Calculated properties

At the r²SCAN+rVV10 level, orthorhombic KGe₃As₃ (#62) (at T = 600 K) shows a frequency below which heat is carried in 100 nm grains (50%) of 52 cm-1 and a frequency below which heat is carried in 100 nm grains (90%) of 119 cm-1. At the r2SCAN level, a thortveitite-type scandium pyrogermanate(010) slab (Sc-terminated, with 2 O beneath) shows a surface energy of 1.40 J/m². According to HSE06, Sb on Te's site in Ba3Te2O9 (P63/mmc) (remark: further charges may be stable) has a transition level above valence band (+1/0) of 0.48 eV, a transition level below conduction band (+1/0) of 4.01 eV, a transition level above valence band (0/-1) of 0.90 eV and a transition level below conduction band (0/-1) of 3.59 eV. According to HSE06, V5Pb (Cmmm) has a lowest optical phonon at the zone centre (negative if imaginary) of 125.8 cm⁻¹.